First-principles data

We ran r2SCAN+rVV10 on YScZrHfO$_x$N$_y$ glass (Y:Sc:Zr:Hf = 63:21:9:7, O:N = 75:25) (remark: a learned potential made the glass; this method failed its lab check; its conductivities tend to be low) and found that its κ$_{AF}$ at 300 K is 0.906 W/m·K and its α(300 K) is 0.396 mm²/s.
We ran r2SCAN+rVV10 on Zr$_{0.7}$Ti$_{0.3}$O$_2$ glass (remark: a learned potential made the glass; this method failed its lab check; its conductivities tend to be low) and found that its κ$_{AF}$ at 300 K is 1.10 W/m·K and its α(300 K) is 0.424 mm²/s.
When Si$_{0.84}$Ti$_{0.16}$O$_2$ glass is calculated with r2SCAN+rVV10 (remark: a learned potential made the glass; this method failed its lab check; its conductivities tend to be low), the κ$_{AF}$ at 300 K is 0.924 W/m·K and the α(300 K) is 0.541 mm²/s.
We ran r2SCAN+rVV10 on Si$_{0.58}$Al$_{0.32}$B$_{0.1}$O$_{1.79}$ glass (remark: a learned potential made the glass; this method failed its lab check; its conductivities tend to be low) and found that its κ$_{AF}$ at 300 K is 0.930 W/m·K and its α(300 K) is 0.515 mm²/s.
We ran r2SCAN+rVV10 on Si$_{0.66}$Ca$_{0.34}$O$_{1.66}$ glass (remark: a learned potential made the glass; this method failed its lab check; its conductivities tend to be low) and found that its κ$_{AF}$ at 300 K is 0.817 W/m·K and its α(300 K) is 0.418 mm²/s.
When amorphous Si72Zr21Al7 oxynitride with 72% N is calculated with r2SCAN+rVV10 (remark: a learned potential made the glass; this method failed its lab check; its conductivities tend to be low), the κ$_{AF}$ at 300 K is 1.04 W/m·K and the α(300 K) is 0.494 mm²/s.
When amorphous Zn42Ga30Sn14W14 oxide is calculated with r2SCAN+rVV10 (remark: a learned potential made the glass; this method failed its lab check; its conductivities tend to be low), the κ$_{AF}$ at 300 K is 0.707 W/m·K and the α(300 K) is 0.282 mm²/s.
We ran r2SCAN+rVV10 on Zr$_{0.58}$Ta$_{0.36}$Ti$_{0.06}$O$_{2.18}$ glass (remark: a learned potential made the glass; this method failed its lab check; its conductivities tend to be low) and found that its κ$_{AF}$ at 300 K is 0.883 W/m·K and its α(300 K) is 0.365 mm²/s.
When Ta$_{0.55}$Ba$_{0.19}$Ge$_{0.15}$Si$_{0.11}$O$_{2.085}$ glass is calculated with r2SCAN+rVV10 (remark: a learned potential made the glass; this method failed its lab check; its conductivities tend to be low), the κ$_{AF}$ at 300 K is 0.527 W/m·K and the α(300 K) is 0.265 mm²/s.
When Ge$_{0.25}$As$_{0.14}$Te$_{0.06}$Se$_{0.55}$ glass is calculated with r2SCAN+rVV10 (remark: a learned potential made the glass; this method failed its lab check; its conductivities tend to be low), the κ$_{AF}$ at 300 K is 0.151 W/m·K and the α(300 K) is 0.115 mm²/s.
We ran r2SCAN+rVV10 on Ta$_{0.43}$Zr$_{0.43}$Y$_{0.14}$O$_{2.145}$ glass (remark: a learned potential made the glass; this method failed its lab check; its conductivities tend to be low) and found that its κ$_{AF}$ at 300 K is 0.825 W/m·K and its α(300 K) is 0.345 mm²/s.
We ran r2SCAN+rVV10 on Bi$_{0.65}$Ta$_{0.22}$W$_{0.13}$O$_{1.915}$ glass (remark: a learned potential made the glass; this method failed its lab check; its conductivities tend to be low) and found that its κ$_{AF}$ at 300 K is 0.512 W/m·K and its α(300 K) is 0.246 mm²/s.